* Mg3Ir2Cu in Cmmm: r2SCAN meta-GGA real part of the dielectric function at 633 nm -8.0, imaginary permittivity ε″ at 633 nm 18
* trigonal Al₂Ti₄CO in P3̄m1: r2SCAN meta-GGA real part of the dielectric function at 633 nm 2.2, imaginary permittivity ε″ at 633 nm 18
* tetragonal Sn₄GaCu₃Ba₂ in P4̄m2: r2SCAN meta-GGA real part of the dielectric function at 633 nm 0.86, imaginary permittivity ε″ at 633 nm 15
* tetragonal Rh₄YLa₂As₃ in P4̄m2: r2SCAN meta-GGA real part of the dielectric function at 633 nm 11, imaginary permittivity ε″ at 633 nm 19
* hexagonal Pt₃Rh₃Mo₂ in P6̄m2: r2SCAN meta-GGA real part of the dielectric function at 633 nm 6.4, imaginary permittivity ε″ at 633 nm 44
* orthorhombic AlRu₆Hf₅ in Immm: r2SCAN meta-GGA real part of the dielectric function at 633 nm 10, imaginary permittivity ε″ at 633 nm 23
* orthorhombic Cu₅Pt₆Ta in Cmmm: r2SCAN meta-GGA real part of the dielectric function at 633 nm -0.56, imaginary permittivity ε″ at 633 nm 26
* Ni6InBi in P4/mmm: r2SCAN meta-GGA real part of the dielectric function at 633 nm -13, imaginary permittivity ε″ at 633 nm 19